| crystal | symmetry | functional | result |
|---|---|---|---|
| In1 Sb1 Te4 | #12 | HSE06 | theoretical electronic band gap 0.00 eV |
| CoVAsO6 | P-31c | r2SCAN+U | effective mass of electrons 1.20 m0 |